Q: What does r2SCAN and r2SCAN+rVV10 give for C24H20BRb (space group I-42m, #121)?
A: The static dielectric constant is 3.0.